Calculated properties

1. Sr3PtGa3 (C2/m): DFT (r2SCAN) Fermi-level density of states g(EF) in the presence of SOC 0.49 per eV per atom
2. trigonal PdPt2Be3 (P-3m1): DFT (r2SCAN) Fermi-level density of states g(EF) in the presence of SOC 0.40 per eV per atom
3. Hf3TiTe8 (R-3m): r2SCAN+rVV10 Fermi-level density of states g(EF) in the presence of SOC 0.29 per eV per atom
4. tetragonal ThSiSe (I4/mmm): DFT (r2SCAN) Fermi-level density of states g(EF) in the presence of SOC 0.13 per eV per atom
5. CaAuGa (Pnma): DFT (r2SCAN) Fermi-level density of states g(EF) in the presence of SOC 0.42 per eV per atom
6. rhombohedral Sc4RhPt2Ag (R-3m): DFT (r2SCAN) Fermi-level density of states g(EF) in the presence of SOC 0.52 per eV per atom
7. orthorhombic ordered Cs0.5Na2.5Au (Immm): DFT (r2SCAN) Fermi-level density of states g(EF) in the presence of SOC 0.14 per eV per atom
8. Th2OsI2 (R-3m): r2SCAN+rVV10 Fermi-level density of states g(EF) in the presence of SOC 0.24 per eV per atom
9. tetragonal ordered Hf4.5Ti0.5In (P4/mmm): DFT (r2SCAN) Fermi-level density of states g(EF) in the presence of SOC 0.91 per eV per atom
10. cubic TiTaW2 (F-43m): DFT (r2SCAN) Fermi-level density of states g(EF) in the presence of SOC 1.11 per eV per atom, cohesive energy per atom with spin-orbit coupling (SOC) 6.85 eV atom⁻¹
11. hexagonal TiOsP (P-62m): DFT (r2SCAN) Fermi-level density of states g(EF) in the presence of SOC 0.70 per eV per atom, cohesive energy per atom with spin-orbit coupling (SOC) 6.18 eV atom⁻¹
12. monoclinic Y8IrZn2 (C2/m): DFT (r2SCAN) Fermi-level density of states g(EF) in the presence of SOC 0.54 per eV per atom, cohesive energy per atom with spin-orbit coupling (SOC) 4.13 eV atom⁻¹
13. monoclinic Sr2AuGaN (P21/m): DFT (r2SCAN) Fermi-level density of states g(EF) in the presence of SOC 0.60 per eV per atom
14. orthorhombic Y4GeCSb (Cmcm): DFT (r2SCAN) Fermi-level density of states g(EF) in the presence of SOC 0.54 per eV per atom
15. tetragonal Ti6FeIr (I4/mmm): DFT (r2SCAN) Fermi-level density of states g(EF) in the presence of SOC 1.13 per eV per atom, cohesive energy per atom with spin-orbit coupling (SOC) 5.16 eV atom⁻¹
16. tetragonal La2TiPt3Ga4 (P-4m2): DFT (r2SCAN) Fermi-level density of states g(EF) in the presence of SOC 0.60 per eV per atom
17. monoclinic Co5Pt (Cm): DFT (r2SCAN) Fermi-level density of states g(EF) in the presence of SOC 0.80 per eV per atom, cohesive energy per atom with spin-orbit coupling (SOC) 4.73 eV atom⁻¹
18. tetragonal In2Bi (I4/mmm): r2SCAN+rVV10 Fermi-level density of states g(EF) in the presence of SOC 0.48 per eV per atom
19. tetragonal CaIr3Ga4 (P4/mmm): DFT (r2SCAN) Fermi-level density of states g(EF) in the presence of SOC 0.45 per eV per atom
20. orthorhombic Ba2In3Bi5 (Ibam): r2SCAN+rVV10 Fermi-level density of states g(EF) in the presence of SOC 0.34 per eV per atom
21. monoclinic ordered Hf0.25Zr0.75Si (Pm): DFT (r2SCAN) Fermi-level density of states g(EF) in the presence of SOC 0.21 per eV per atom, cohesive energy per atom with spin-orbit coupling (SOC) 6.12 eV atom⁻¹
22. Mg8Pt2Ge (C2/m): DFT (r2SCAN) Fermi-level density of states g(EF) in the presence of SOC 0.31 per eV per atom
23. tetragonal La6Co13Tl (I4/mcm): DFT (r2SCAN) Fermi-level density of states g(EF) in the presence of SOC 0.69 per eV per atom
24. rhombohedral Sc4IrCu2Al (R-3m): DFT (r2SCAN) Fermi-level density of states g(EF) in the presence of SOC 0.54 per eV per atom, cohesive energy per atom with spin-orbit coupling (SOC) 4.79 eV atom⁻¹